Calculated properties

formula	symmetry	case	functional	remark	substitutional energy [eV]
Mn3Fe3PtNi	P4mm, #99	Cr_{Mn} (next to 4 Fe, 4 Mn and 4 Ni), 1-in-12 replacement	MACE-MPA-0 (machine-learned potential)	-	0.05
In6Ga2As5Sb3	Pm, #6	Si_{As} (site 3 of 5), 1-in-10 replacement	DFT-r2SCAN	-	1.42
Ca6IrAg5	C2/m	Pd substituting for Ag (next to 8 Ca), 1 in 15	DFT-HSE06	-	-1.01
MgCd2HgS4	I-42m, #121	Br_{S}, 1-in-16 replacement	r2SCAN+D3(BJ)-ATM	doubtful: it includes the strain energy of another functional's geometry	0.76
Ti4ZnGeC2	P-6m2, #187	F_{C}, 1-in-8 replacement	r2SCAN+SOC	doubtful: it includes the strain energy of another functional's geometry	-1.14
BaSb2B2O7	R32, #155	Al_{B}, 1-in-6 replacement	DFT-r2SCAN	-	-1.64
CN	Pnnm, #58	Al_{N}, 1-in-16 replacement	r2SCAN+D3(BJ)	doubtful: it includes the strain energy of another functional's geometry	4.16
Yb3InC	Pm-3m, #221	Sn_{In}, 1-in-8 replacement	DFT-r2SCAN	-	-0.98